## IrSrO3 (Cmcm)
r2SCAN meta-GGA results
unit-cell volume (Z = 4): 245.8 Å³

## AsPO4 (Cmcm)
r2SCAN meta-GGA results
unit-cell volume: 318.1 Å³
number of atoms in the cell: 24

## Au3Ba2P3 (Immm)
r2SCAN meta-GGA results
unit-cell volume: 736.1 Å³
number of formula units Z: 4

## Cr2B (I4/mcm)
DFT (PBEsol) results
unit-cell volume (Z = 4): 109.5 Å³

## SrO (strontia) (P6_3/mmc)
r2SCAN meta-GGA results
unit-cell volume: 81.23 Å³
number of formula units Z: 2

## NbAs3O8 (Pc)
r2SCAN meta-GGA results
unit-cell volume: 292.1 Å³
number of formula units Z: 2

## ZnPbO2 (P4mm)
rev-vdW-DF2 results
unit-cell volume: 65.48 Å³
number of atoms in the cell: 4
volume per atom: 16.37 Å³

## AuPt3Sb8 (R-3)
r2SCAN meta-GGA results
unit-cell volume (hexagonal axes): 847.8 Å³
number of formula units Z: 3
volume per atom: 23.55 Å³

## Au4Rb4Se2TeS (Imm2)
HISS results
unit-cell volume: 828.0 Å³
number of formula units Z: 2

## PdNiLa2As2 (P-6m2)
r2SCAN meta-GGA results
unit-cell volume (6 atoms): 129.5 Å³

## RuHf2 (P4/mmm)
DFT (PBEsol) results
unit-cell volume (6 atoms): 107.9 Å³
volume per atom: 17.98 Å³

## Pb4GeSe2Te3 (I4mm)
HSE06 hybrid DFT results
unit-cell volume (Z = 2): 632.0 Å³

## GaMnPt2 (Fm-3m)
MACE-MPA-0 (machine-learned potential) results
unit-cell volume: 241.7 Å³
number of atoms in the cell: 16
volume per atom: 15.10 Å³

## PtSi (platinum silicide) (P2_13)
SCAN results
unit-cell volume (8 atoms): 116.5 Å³

## AuSbO2 (R-3m)
DFT (PBEsol) results
unit-cell volume (hexagonal axes, Z = 3): 204.2 Å³

## cubic lead zirconium oxide
WC results
unit-cell volume: 70.60 Å³
number of atoms in the cell: 5
volume per atom: 14.12 Å³

## Mn3Sm2Sb4S12 (C2/m)
DFT-LDA results
unit-cell volume: 837.1 Å³
number of formula units Z: 2
volume per atom: 19.93 Å³

## Ga4Se3Te3 (P2/m)
PBE+D3(BJ) results
unit-cell volume: 241.4 Å³
number of atoms in the cell: 10

## Heusler GaCo2Hf
HSE06 hybrid DFT results
remark: doubtful
unit-cell volume: 235.2 Å³
number of atoms in the cell: 16

## CdZnFe2Ti8 (I4/mmm)
r2SCAN+rVV10 results
unit-cell volume: 371.1 Å³
number of formula units Z: 2

## Ga4Ni7Hf4 (P-43m)
DFT (PBE) results
unit-cell volume: 220.7 Å³
number of atoms in the cell: 15
volume per atom: 14.71 Å³

## W2CrMo (P4/mmm)
DFT (PBEsol) results
unit-cell volume: 58.14 Å³
number of atoms in the cell: 4

## bismuth iridate pyrochlore
LAK results
unit-cell volume: 1151 Å³
number of atoms in the cell: 88
volume per atom: 13.08 Å³

## CuBiTe2 (P3m1)
r2SCAN+rVV10 results
unit-cell volume: 116.4 Å³
number of formula units Z: 1

## Ni3Co3MoTa (Amm2)
DFT (PBEsol) results
unit-cell volume: 183.2 Å³
number of formula units Z: 2

## Cd6S5Se (P31m)
Stillinger-Weber (force field) results
unit-cell volume: 303.5 Å³
number of atoms in the cell: 12

## Ir3Si5 (P2_1/c)
r2SCAN meta-GGA results
unit-cell volume: 945.9 Å³
number of atoms in the cell: 64
volume per atom: 14.78 Å³

## CrGeTe3 (CGT) (R-3)
r2SCAN+rVV10 results
unit-cell volume (hexagonal axes): 850.2 Å³
number of formula units Z: 6
volume per atom: 28.34 Å³

## Fe4RuTi5 (P4/mmm)
DFT (PBEsol) results
unit-cell volume (Z = 1): 127.7 Å³

## SnO (stannous oxide) (P2_13)
PET-OMat-S (machine-learned potential) results
unit-cell volume: 150.2 Å³
number of formula units Z: 4

## Tc2Os2Sr3O12 (P-4)
r2SCAN meta-GGA results
unit-cell volume (Z = 1): 238.8 Å³

## CaGaAl3ON4 (R3m)
r2SCAN meta-GGA results
unit-cell volume (hexagonal axes): 338.7 Å³
number of formula units Z: 3